DFT results

Rb2AsOF5 [I4mm] by PBEsol (remark: doubtful) => directionally averaged hole effective mass (harmonic mean) 3.850 m0